orthorhombic B<sub>4</sub>Mn<sub>2</sub>Ta [Immm] by r2SCAN → theoretical E<sub>g</sub> 0.00 eV
La2GeAs [Cmcm] by r2SCAN → theoretical E<sub>g</sub> 0.00 eV
B2 RuV [Pm-3m], sheared by +5.4% between the [001] and [110] axes by TPSS → theoretical E<sub>g</sub> 0.00 eV [experimental value: unstrained RuV (CsCl type, Pm-3m): band gap 0 eV (a metal, no gap)]
BN [F-43m] by GW (G0W0@PBE) → theoretical E<sub>g</sub> 6.05 eV [experimental value: band gap 6.4 eV (zincblende, 300 K)]